Calculated properties

HSE gives the Hf4Ru5Sn (110) surface [P4/mmm, No. 123] (9.1 Å thick layer) a calculated bandgap of 0.0 eV.

r²SCAN predicts that ordered In0.8Al0.2P0.8Sb0.2 [Imm2, No. 44] has an enthalpy of formation of -0.4 eV atom⁻¹.

r²SCAN gives FeZnGe [Pmmm] a mean Bader atomic volume of iron of 12.2 Å^3, a mean Bader atomic volume of zinc of 15.8 Å^3 and a mean Bader atomic volume of germanium of 18.6 Å^3.

HSE06 with spin–orbit coupling gives hole-type charge carriers in Tl3VO4 [Imm2, No. 44] a thermoelectric power at 900 K and a carrier density of 1e+18 cm⁻³ of 725 uV/K, a thermoelectric power at 900 K and a carrier density of 1e+19 cm⁻³ of 527 uV/K, a thermoelectric power at 900 K and a carrier density of 1e+20 cm⁻³ of 331 uV/K and a thermoelectric power at 900 K and a carrier density of 1e+21 cm⁻³ of 153 uV/K.